crystal; case; method; remark; result
Sc5Si3 on Si(001), with segregated Se; -; r2SCAN with HSE06 band edges; this method failed its lab check; "n-type Schottky barrier 0.21 eV; p-type Schottky barrier 0.91 eV"
AlN (10−10) (wurtzite structure) covered by RuAl (110); -; r2SCAN+rVV10 with HSE06 band edges; -; n-type Schottky barrier 3.03 eV
P6/mmm YSi2(11-20) on Pbcn MgTe2O5(010); -; r2SCAN+rVV10 with HSE06 band edges; this method failed a lab check: a barrier's change between two metals on one substrate; "n-type Schottky barrier 0.87 eV; p-type Schottky barrier 2.40 eV"
ZnO (0001)–VRh3 interface; -; r2SCAN with HSE06 band edges; this method failed its lab check; "n-type Schottky barrier -1.15 eV; p-type Schottky barrier 3.65 eV"
MoP2 (010)/Ca2SiO4 (110) stack; -; r2SCAN+rVV10 with HSE06 band edges; this method failed a lab check: a barrier's change between two metals on one substrate; "n-type Schottky barrier 4.99 eV; p-type Schottky barrier 0.94 eV"
VSi2 on 6H-SiC(0001); -; r2SCAN with HSE06 band edges; this method failed its lab check; "n-type Schottky barrier 1.12 eV; p-type Schottky barrier 1.79 eV"
Ti5Si3 (10-10)/RbHoS2 (10-14) stack; -; r2SCAN+rVV10 with HSE06 band edges; "this method failed a lab check: a barrier's change between two metals on one substrate; 4f levels left out"; "n-type Schottky barrier 0.278 eV; p-type Schottky barrier 2.88 eV"
LuMg (100)/InI (010) stack; -; r2SCAN+rVV10 with HSE06 band edges; this method failed a lab check: a barrier's change between two metals on one substrate; "n-type Schottky barrier 0.13 eV; p-type Schottky barrier 1.28 eV"
YGe (001)/ZrS3 (001) stack; -; r2SCAN+rVV10 with HSE06 band edges; this method failed a lab check: a barrier's change between two metals on one substrate; "n-type Schottky barrier 0.08 eV; p-type Schottky barrier 1.88 eV"
Pd(001) on La2O3(0001) (A-type sesquioxide structure); -; r2SCAN+rVV10 with HSE06 band edges; -; n-type Schottky barrier 2.67 eV
bcc W (111)/MgAl2C2 (0001) stack; -; r2SCAN+rVV10 with HSE06 band edges; this method failed a lab check: a barrier's change between two metals on one substrate; "n-type Schottky barrier 0.95 eV; p-type Schottky barrier 1.57 eV"
Al (100)/Pd3P2S8 (0001) stack; -; r2SCAN+rVV10 with HSE06 band edges; this method failed a lab check: a barrier's change between two metals on one substrate; "n-type Schottky barrier 0.488 eV; p-type Schottky barrier 2.04 eV"
RhSn2 on ZnO(0001); -; r2SCAN with HSE06 band edges; this method failed its lab check; "n-type Schottky barrier -0.23 eV; p-type Schottky barrier 2.73 eV"
I4/mcm CuAl2(110) on P41212 SiO2(101); -; r2SCAN+rVV10 with HSE06 band edges; this method failed a lab check: a barrier's change between two metals on one substrate; "n-type Schottky barrier 2.63 eV; p-type Schottky barrier 4.93 eV"
WSi2 (001)/Y3TaO7 (010) stack; -; r2SCAN+rVV10 with HSE06 band edges; this method failed a lab check: a barrier's change between two metals on one substrate; "n-type Schottky barrier 1.98 eV; p-type Schottky barrier 3.09 eV"
R-3m Sb(0001) on P63mc BeO(10-10); -; r2SCAN+rVV10 with HSE06 band edges; this method failed a lab check: a barrier's change between two metals on one substrate; "n-type Schottky barrier 5.34 eV; p-type Schottky barrier 4.26 eV"
LaMg (100)/ZnIn2Te4 (100) stack; -; r2SCAN+rVV10 with HSE06 band edges; this method failed a lab check: a barrier's change between two metals on one substrate; "n-type Schottky barrier 0.791 eV; p-type Schottky barrier 0.655 eV"
6H-SiC (0001)–TaNi3 interface; -; r2SCAN with HSE06 band edges; this method failed its lab check; "n-type Schottky barrier 1.30 eV; p-type Schottky barrier 1.60 eV"
R-3m LiPb(11-20) on F-43m ErNiSb(110); -; r2SCAN+rVV10 with HSE06 band edges; "this method failed a lab check: a barrier's change between two metals on one substrate; 4f levels left out"; "n-type Schottky barrier 0.23 eV; p-type Schottky barrier 0.17 eV"
TiP on 6H-SiC(0001); -; r2SCAN with HSE06 band edges; this method failed its lab check; "n-type Schottky barrier 0.68 eV; p-type Schottky barrier 2.23 eV"
Ti-ended PbTiO3 (100) (tetragonal perovskite structure) covered by Cd (0001); -; r2SCAN+rVV10 with HSE06 band edges; -; n-type Schottky barrier 0.549 eV
Y substituting for Mo at the MoSi2(110)/Si(001) interface; at a coverage of 1.12 × 10¹⁴ atoms cm⁻²; r²SCAN; "another sort of site lies lower; an idealized interface; this method failed its lab check"; "n-type Schottky barrier ΦBn 0.45 eV; hole Schottky barrier height 0.33 eV"
Ta5Si3 (101)/Cs2PtC2 (10-10) stack; -; r2SCAN+rVV10 with HSE06 band edges; this method failed a lab check: a barrier's change between two metals on one substrate; "n-type Schottky barrier 0.03 eV; p-type Schottky barrier 1.48 eV"
NbB2 (10-11)/BaCu2O2 (101) stack; -; r2SCAN+rVV10 with HSE06 band edges; this method failed a lab check: a barrier's change between two metals on one substrate; "n-type Schottky barrier 0.41 eV; p-type Schottky barrier 2.18 eV"
P63/mmc Ti2GaN(0001) on Ia-3 Ho2O3(100); -; r2SCAN+rVV10 with HSE06 band edges; "this method failed a lab check: a barrier's change between two metals on one substrate; 4f levels left out"; "n-type Schottky barrier 1.75 eV; p-type Schottky barrier 3.79 eV"
Al (100)/Rb2HgO2 (001) stack, coincidence cell 2; -; r2SCAN+rVV10 with HSE06 band edges; this method failed a lab check: a barrier's change between two metals on one substrate; "n-type Schottky barrier 2.64 eV; p-type Schottky barrier 0.750 eV"
HfO2 (111) (baddeleyite structure) covered by Pb (111); -; r2SCAN+rVV10 with HSE06 band edges; -; n-type Schottky barrier 1.44 eV
Si (001)–YPb2 interface; -; r2SCAN with HSE06 band edges; this method failed its lab check; "n-type Schottky barrier 0.21 eV; p-type Schottky barrier 0.91 eV"
LaZn on ZnO(0001); -; r2SCAN with HSE06 band edges; this method failed its lab check; "n-type Schottky barrier -0.79 eV; p-type Schottky barrier 3.29 eV"
GaN covered by CaSiO3; -; r2SCAN with hybrid band edges; "a learned potential made the glass; this method failed a lab check: barrier for electrons"; conduction band offset (barrier for electrons) 2.703 eV
ZrTe2 (0001)/c-BN (110) stack; -; r2SCAN+rVV10 with HSE06 band edges; this method failed a lab check: a barrier's change between two metals on one substrate; "n-type Schottky barrier 3.00 eV; p-type Schottky barrier 2.79 eV"
AlSb (001)–TiCu interface; -; r2SCAN with HSE06 band edges; this method failed its lab check; "n-type Schottky barrier 0.84 eV; p-type Schottky barrier 0.73 eV"